Crystal & Space group & Functional & Cell volume [Å³] & Number of atoms in the cell & Volume per atom [Å³] \\
\hline
Sr10Ce2Cu3O6N6 & Immm & r2SCAN meta-GGA & 934.7 & 54 & 17.31 \\